Calculated properties

When a LaCu₂(101̄1)/Tl(101̄1) stack is calculated with r2SCAN+rVV10, the W_sep is 1.53 J/m^2, the shortest interfacial contact distance is 2.64 Å and the work function of the film minus that of the substrate is -0.655 eV.